First-principles data

DFT-r2SCAN gives a neutral P vacancy defect in GaMg2PN4 in Pmn2_1 (P-rich regime) a formation energy E_f of 9.01 eV.

mBEEF gives neutral O in an interstitial position in AlGa3NAs3 in Pmm2 (32-site supercell, all Δμ = 0 relative to the elemental phases) (remark: doubtful: it includes the strain energy of another functional's geometry) a formation energy E_f of -2.31 eV.

DFT-r2SCAN gives a neutral N vacancy defect in ordered Hf0.25Ti0.75N in Pm-3m (1b position, fractional coordinates (0.5, 0.5, 0.5), nitrogen-rich conditions) a formation energy E_f of 2.80 eV.